DFT results

Formula, Symmetry, Functional, Cell volume V [Å³], Number of formula units Z
AuCrI4, C2/c, r2SCAN+U+rVV10, 951.6, 4